formula  symmetry  functional  result
Tl4I3F  Immm  r²SCAN+rVV10 shifted to the HSE06 gap  long-wavelength index of refraction 2.32; electronic part of the relative permittivity (ε<sub>el</sub>) 5.40; refractive index at 589 nm 2.52; Δn(λ → ∞) 0.042; optical anisotropy Δn (589 nm) 0.053; threshold energy for direct absorption of 1 per micrometer 2.43 eV
Cd4Te3Se  Pmm2  r²SCAN+rVV10 shifted to the HSE06 gap  long-wavelength index of refraction 2.65; electronic part of the relative permittivity (ε<sub>el</sub>) 7.01; refractive index at 589 nm 2.90; Δn(λ → ∞) 0.006; optical anisotropy Δn (589 nm) 0.042; threshold energy for direct absorption of 1 per micrometer 1.48 eV
Mn(N<sub>2</sub>H<sub>5</sub>)Cl<sub>3</sub>·2H<sub>2</sub>O  P2<sub>1</sub>/c, No. 14  r²SCAN+U+rVV10 shifted to the HSE06 gap  long-wavelength index of refraction 1.66; electronic part of the relative permittivity (ε<sub>el</sub>) 2.75; refractive index at 589 nm 1.68; Δn(λ → ∞) 0.015; optical anisotropy Δn (589 nm) 0.016; constringence 51
MnZrTe<sub>3</sub>  P2<sub>1</sub>/m, No. 11  r²SCAN+rVV10 shifted to the HSE06 gap  long-wavelength index of refraction 4.18; electronic part of the relative permittivity (ε<sub>el</sub>) 17.5; refractive index at 589 nm 4.24; Δn(λ → ∞) 0.369; optical anisotropy Δn (589 nm) 0.603; threshold energy for direct absorption of 1 per micrometer 0.54 eV